- CuMg<sub>2</sub>AlS<sub>4</sub> in I-42m: r²SCAN unit cell volume (Z = 2) 327.4 Å³, volume per atom 20.46 Å³
- ordered In<sub>0.6</sub>Ga<sub>0.4</sub>As in I-4m2: CHGNet 0.3.0 (machine-learned potential) unit cell volume 544.7 Å³, number of atoms in the cell 20, volume per atom 27.23 Å³
- Tl<sub>3</sub>Tm<sub>3</sub>NpS<sub>8</sub> in R-3m: r2SCAN+rVV10 unit cell volume (hexagonal axes) 1200 Å³, number of formula units Z 3
- TiMn<sub>2</sub>B<sub>6</sub> in R-3m: GGA-PBEsol unit cell volume (hexagonal axes, Z = 3) 207.9 Å³
- Cs2AgSbBr6 double perovskite in Fm-3m: r²SCAN unit cell volume (40 atoms) 1417 Å³, volume per atom 35.43 Å³
- Cd<sub>4</sub>HgS<sub>3</sub>Te<sub>2</sub> in R3m: Stillinger-Weber (force field) unit cell volume (hexagonal axes) 846.8 Å³, number of atoms in the cell 30
- As<sub>2</sub>TeSe<sub>2</sub> in R-3m: HSE06+D3 unit cell volume (hexagonal axes) 344.2 Å³, number of formula units Z 3, volume per atom 22.95 Å³
- KAc<sub>2</sub>NpO<sub>6</sub>(O<sub>2</sub>) in P2/m: r²SCAN unit cell volume 202.7 Å³, number of formula units Z 1, volume per atom 16.89 Å³
- Mg4S2SeTe in P3m1: GGA-PBE unit cell volume 212.6 Å³, number of formula units Z 1
- hcp elemental ruthenium: optB88-vdW unit cell volume 27.62 Å³, number of atoms in the cell 2
- HgZrS3 in R-3c: MACE-MPA-0 (machine-learned potential) unit cell volume (hexagonal axes) 703.2 Å³, number of atoms in the cell 30
- PbBeZn<sub>2</sub>Se<sub>4</sub> in P3m1: SCAN unit cell volume 193.5 Å³, number of atoms in the cell 8
- KCaI<sub>2</sub>Br in Cmcm: GGA-PBEsol unit cell volume (20 atoms) 725.0 Å³, volume per atom 36.25 Å³
- Sc<sub>2</sub>Cu<sub>2</sub>Sb in P4/mbm: r²SCAN unit cell volume 180.9 Å³, number of atoms in the cell 10
- Na<sub>4</sub>Se<sub>3</sub>S in P3m1: PBE0 unit cell volume 198.3 Å³, number of formula units Z 1
- Y<sub>4</sub>SnSiS<sub>2</sub> in I-4m2: r2SCAN+D3(BJ) unit cell volume 388.1 Å³, number of formula units Z 2